Computed values

Crystal  Symmetry  Theory  Energy of formation [eV per atom]
Ca2Ag9Zn3  C222  r2SCAN  -0.2